DFT results

| formula | symmetry | system | functional | remark | cleaving energy [J/m2] |
|---|---|---|---|---|---|
| monoclinic Mo₂S₃Se | Pm, No. 6 | 2D sheet, 2L | SevenNet-l3i5+D3(BJ) (machine-learned potential) | - | 0.5 |
| monoclinic Bi₄S₃Se₃ | C2/m, No. 12 | 2D sheet, 1 monolayer | SevenNet-0+D3(BJ) (machine-learned potential) | - | 0.4 |
| AsI3 | P-31m | sheet, 2 layers | PET-OMat-S+D3(BJ) (machine-learned potential) | - | 0.2 |
| Sb2SeTe2 | Pm | sheet, 3 layers | MACE-MPA-0+D3(BJ) (machine-learned potential) | - | 0.5 |
| monoclinic GeP | C2/m, No. 12 | 2D sheet, 1 monolayer | PBE+rVV10L | doubtful: it includes the strain energy of another functional's geometry | 0.5 |
| In2TeSe | Cm | sheet, 2 layers | PBE+D3(BJ) | - | 0.3 |
| hexagonal BN | P6̄m2, No. 187 | 2D sheet, 3L | rev-vdW-DF2 | - | 0.4 |
| rhombohedral Sc₂Te₃ | R3̄m, No. 166 | 2D sheet, 2L | PBE+D3(BJ) | - | 0.5 |
| monoclinic Sn₅S₇Se₃ | Cm, No. 8 | 2D sheet, 1 monolayer | PBE+D3(BJ) | - | 0.3 |
| rhombohedral BiSbSeTe₂ | R3m, No. 160 | 2D sheet, 1 monolayer | PBE+D3(BJ) | - | 0.5 |
| trigonal PtS₂ | P3̄m1, No. 164 | 2D sheet, 2L | PET-OMAD-S+D3(BJ) (machine-learned potential) | - | 1.0 |
| LiTa2S4 | P-3m1 | sheet, 2 layers | PBE+D3(BJ) | - | 0.6 |